Computed values

langasite-type Fe3Sr3SbSi2O14
functional: HSE
unit cell volume (Z = 1): 310.5 Å³